Simulation summary

LiAcBiH (space group P3m1) by r2SCAN shifted to the HSE06 gap + SOC -> calculated absorption onset relative to the band gap 0.41 eV, absorption threshold for vertical transitions at α = 10 μm⁻¹ 2.08 eV, linear absorption coefficient (direct transitions, 589 nm) 13 per μm, ideal solar conversion efficiency of a 0.5 micron thick PV cell without phonon-assisted absorption 22.7 %
Fe2CoNi (space group P4/mmm), -4.5% biaxial strain in the (110) plane by LDA -> net magnetization 1.92 μ_B/atom
FeLuSr2O6 (space group Fm-3m, No. 225) by r2SCAN+U shifted to the HSE06 gap -> linear absorption coefficient (direct transitions, 589 nm) 0.00 per μm, ideal solar conversion efficiency of a 0.5 micron thick PV cell without phonon-assisted absorption 7.9 %
Sb2Al3As5 (space group I-4m2, No. 119), at 3 GPa by GAM -> lowest q = 0 optical phonon frequency ν_opt (minus sign if imaginary) -31.75 cm-1
RbCs3OCl2 (space group Immm, No. 71) by PBEsol -> formation enthalpy -1.57 eV/atom
Ni (110) with a LaPd3 (110) overlayer by r2SCAN+rVV10 -> W_sep 3.45 J m⁻², shortest distance across the interface 2.43 Å, work function difference (film minus the substrate) -0.125 eV
AgSc2CSn (space group P4/mmm, No. 123) by LAK -> formation enthalpy -0.28 eV/atom
BiCaBaSbO6 (space group R3, No. 146) by r²SCAN -> calculated minimum direct energy gap 3.244 eV
Sr2RuCuN (space group P4/mmm) by r²SCAN -> imaginary dielectric function ε2 (interband only) at 0.5 eV 21, imaginary dielectric function ε2 (interband only) at 0.75 eV 26, imaginary dielectric function ε2 (interband only) at 1 eV 25, imaginary dielectric function ε2 (interband only) at 1.25 eV 20, imaginary dielectric function ε2 (interband only) at 1.5 eV 14, imaginary dielectric function ε2 (interband only) at 2 eV 11
GaIr2Ca2 (space group C2/c, No. 15) by r²SCAN -> bulk elastic modulus 93 GPa
PtZr6Se2 (space group P-62m, No. 189) by r²SCAN -> atomic volume 20.2 A^3/atom
Lu5Si3 (space group P63/mcm, No. 193) by r²SCAN (remark: metallic, and in good metals electrons carry most of the heat) -> Pugh's ductility index (B/G) 1.24, speed of longitudinal sound waves 4.44 km s⁻¹, speed of sound (transverse waves) 2.76 km s⁻¹, vm 3.05 km s⁻¹, θ_Debye 323 K, κph,min 0.70 W/m-K
AlAs, interstitial helium diffusion, charge state 0 by HSE06 -> 3D migration barrier 0.71 eV
amorphous In48Sn45Ga7 oxide by r2SCAN+rVV10 (remark: a learned potential made the glass) -> average Born dynamical charge of gallium 3.07 e, average Born dynamical charge of indium 3.33 e, average Born dynamical charge of oxygen -2.11 e, average Born dynamical charge of tin 4.07 e
Hf5SSe9 (space group P3m1) by r2SCAN+D3(BJ) -> calculated bandgap 0.78 eV
AuRb6H3Cl2 (space group C2/m, No. 12) by r²SCAN -> r2SCAN gap without SOC 3.10 eV
alpha-NiS by HSEsol -> formation enthalpy -0.78 eV/atom; vs experiment: formation enthalpy -92.8 kJ/mol, or -0.481 eV/atom (NiAs type, 298 K)
ZnSb2Te (space group R3m, No. 160) by r2SCAN+rVV10 -> G-modulus 19.1 GPa, modulus of elasticity in tension 48.5 GPa, Poisson coefficient 0.27, ρ_calc 5.82 g/cm3, bulk modulus (K) 33.3 GPa, Ranganathan–Ostoja-Starzewski anisotropy index 0.44
Cu2Bi2SrO4Te2 (space group I4/mmm, No. 139) by r2SCAN+rVV10 -> imaginary dielectric function ε2 (interband only) at 3 eV 2.3, imaginary dielectric function ε2 (interband only) at 5 eV 9.0
Na5FrP2 (space group Immm, No. 71) by r2SCAN+rVV10 -> me* along a 0.13 m0, me* along c 0.13 m0, effective electron mass in the b direction 0.14 m0
MnPd2Cu (space group P4/mmm) by r²SCAN -> Pd quadrupolar coupling constant CQ (absolute value) 71.8 MHz, highest ν_NQR(Pd) 19.6 MHz, Cu-site Vzz -1.62 ×10²¹ V/m², asymmetry parameter of the electric field gradient at Cu 0.00, Cu quadrupolar coupling constant CQ (absolute value) 8.62 MHz, highest ν_NQR(Cu) 4.31 MHz
Cd3BeSe4 (space group P-43m), at 300 K by r2SCAN+rVV10 -> median heat-carrier MFP 62 nm, median vg of heat-carrying phonons 1.7 km s⁻¹, thermal-conductivity-weighted median phonon lifetime 33 ps
AlInCaF6 (space group P312, No. 149) by rMS-RPBEl -> effective mass of electrons 1.04 m0
(103)-oriented PdBa4Sb2 surface (space group I-42d, No. 122) by r2SCAN+rVV10 -> surface energy per unit area 0.64 J m⁻²